{"compound": "Cu2MgP2S6", "space_group": "R3", "method": "HSE06+D3", "unit-cell volume (hexagonal axes, Z = 3) [Å³]": 614.1, "volume per atom [Å³]": 18.61}
{"compound": "AgNaAsCl6", "space_group": "C2", "method": "PBEsol", "unit-cell volume (Z = 2) [Å³]": 453.8}